Computed values

formula	space group	theory	result
AgPuTe₂	P4̄2₁m	r²SCAN+rVV10	unit cell volume (8 atoms) 244.6 Å³
Ti₃CTe	C2/m	r²SCAN+rVV10	unit cell volume 305.0 Å³; number of atoms in the cell 20; volume per atom 15.25 Å³
MgCrSi₄O₁₀	P4/ncc	DFT-PBEsol	conventional cell volume 770.3 Å³; number of formula units Z 4; volume per atom 12.04 Å³
PdIn₂GeTe₅	P31m	r²SCAN+rVV10	volume of the unit cell 1678 Å³; number of formula units Z 6
VN₂Cl₂	Immm	r²SCAN+rVV10	unit cell volume 187.0 Å³; number of atoms in the cell 10; volume per atom 18.70 Å³
Ga₅Al₃GeO₁₄	C2/m	DFT-r2SCAN	unit cell volume (92 atoms) 939.3 Å³
CsNaCdO₂	C2/m	DFT-PBEsol	unit cell volume (20 atoms) 372.7 Å³
Ni2Pt7	P-31m	DFT-r2SCAN	unit cell volume 131.0 Å³; number of atoms in the cell 9